| crystal | space group | case | theory | remark | result |
|---|---|---|---|---|---|
| IrEu2H6 | Fm-3m | - | HSE06 | - | calculated band-gap energy 0.00 eV |
| Zn5Mn | Amm2 | - | r2SCAN | - | formation enthalpy -0.03 eV per atom |
| TiSrN2 | P4/nmm | - | PBEsol, with HSE06's band energies | - | n-type weighted mobility μ_n(m_d*/m_0)^(3/2) 180 cm2/V·s; electron mobility μ_n parallel to c (tetragonal, trigonal or hexagonal symmetry) 1 cm2/V·s |
| HgSeHBr | Cm | - | r2SCAN+rVV10 | - | V_zz at the Br nucleus 36.8 ×10²¹ V/m²; electric field gradient asymmetry η at the bromine nucleus 0.30; Br NQCC (absolute value) 275 MHz; highest zero-field quadrupole resonance frequency of the Br nuclei 139 MHz |
| K2NiF4-type MgRb2F4 | I4/mmm | +1% strain applied along the [100] axis | PBEsol | - | strain energy per atom 0.351 meV/atom; σ (uniaxial, tension positive) 0.690 GPa |
| rutile (TiO2) | - | Rh_Ti center, in the growth regime where the defect forms most readily | r2SCAN with HSE06 band edges | further charges may be stable | energy of formation for net charge +1 with the electron chemical potential at the VBM -0.45 eV; energy of formation for net charge 0 with the electron chemical potential at the VBM 0.59 eV; energy of formation for net charge -1 with the electron chemical potential at the VBM 1.91 eV; energy of formation for net charge -2 with the electron chemical potential at the VBM 4.80 eV; energy of formation for net charge -3 with the electron chemical potential at the VBM 8.95 eV |
| FeMnCr | P3m1 | - | r2SCAN | - | average Bader volume of Cr 12.0 Å3; average Bader volume of Mn 12.3 Å3; average Bader volume of Fe 12.9 Å3 |
| HgIn4Sb4Se | R3m | - | PET-OMat-S (machine-learned potential) | - | softest optical mode frequency at q = 0 (negative if unstable) 16.39 1/cm |
| NaLi2Ti4O8 | P-4m2 | - | r2SCAN | - | density ρ 4.09 g/cc; formation energy ΔE_cp relative to the most competing phases 93 meV/atom; cohesive energy (E_coh) 5.90 eV per atom; density of states at the Fermi energy 0.23 per eV per atom |
| Ga4AlP2As3 | R3m | +3% biaxial strain in the (0001) plane | HSE06 | without LO-TO splitting | maximum zone-center phonon frequency (no LO-TO splitting) 402 1/cm |
| rhombohedral AlF3(01-12) deposited on tetragonal SnO2(100), coincidence cell 2 | - | - | r2SCAN+rVV10 | - | ideal work of separation 1.41 J m⁻²; shortest nearest-neighbour distance across the interface 1.93 Å; interfacial dipole 2.01 eV |
| Sr2TbAlSe5 | Cmc21 | Sr vacancy, site 4a at 0 0.12 0, in the growth that favours it most | r2SCAN+rVV10 with HSE06 band edges | further charges may be stable | energy of formation for net charge +2 with the electron chemical potential at the VBM 1.82 eV; energy of formation for net charge 0 with the electron chemical potential at the VBM 2.82 eV; energy of formation for net charge -1 with the electron chemical potential at the VBM 2.90 eV; energy of formation for net charge -2 with the electron chemical potential at the VBM 3.71 eV |
| NpY2Cs3S6 | C2/m | - | r2SCAN+rVV10 | - | magnetic moment per atom 0.00 μB per atom |
| AmCaBa2O6 | P2_1/c | - | r2SCAN | - | magnetic polarization J 0.22 T |
| Ni2LiP3O10 | P2_1/m | - | r2SCAN+U | - | largest sphere-integrated spin magnetisation 1.74 μB; average spin splitting in the highest 1 eV of occupied states 0.015 eV; average spin splitting within 1 eV above the conduction band minimum 0.002 eV |
| Tl3NbSe4 | I-43m | - | r2SCAN and r2SCAN+rVV10 | - | electronic contribution to the dielectric constant 7.67; ionic part of the relative permittivity 10.9; real part of the refractive index 2.77; birefringence δ 0.000; below-gap reflectance 0.220; clamped-ion polarisability 39.9 Å³ per formula unit |
| Au2Cs2GeS4 | Fddd | - | r2SCAN+rVV10 | - | average Cs Bader charge 0.82 e; average Au Bader charge 0.06 e; average Ge Bader charge 1.36 e; average S Bader charge -0.78 e |
| Pd13Sb2 | P-1 | - | r2SCAN | - | Pd–Sb nearest-neighbor distance 2.75 Å; distance between nearest palladium atoms 2.77 Å |
| Al3NP2 | P3m1 | - | SCAN | doubtful: it includes the strain energy of another functional's geometry | formation enthalpy -0.73 eV per atom |
| Ta4In2O11 | R-3c | - | r2SCAN | - | volume 12.6 Å3/atom |
| AlGaN2 | P4/mmm | -1.5% strain applied along the [100] axis | r2SCAN | - | calculated band-gap energy 1.69 eV |
| Ba2PdRuO6 | I4/m | - | r2SCAN | - | O 2p orbital occupancy per atom 5.0; O 2p-band center vs. E_F (occupied states) -3.08 eV |
| TlCuPu2S4 | Cmcm | - | r2SCAN | - | volume 24.1 Å3/atom |
| Sc3SbSe2 | Immm | under 0.5 GPa pressure | r2SCAN | - | DOS within ~0.2 eV of E_F 0.526 states/eV per atom |